We ran r2SCAN+rVV10 on CsHgIBr2 (space group P21/m) and found that its average Bader charge of Cs is 0.84 e, its average Bader charge of Hg is 0.57 e, its average Bader charge of I is -0.33 e and its average Bader charge of Br is -0.54 e.

We ran rev-vdW-DF2 on Ca₂RuIrGaSi (space group Pmm2) and found that its V/N is 21 Å³ per atom.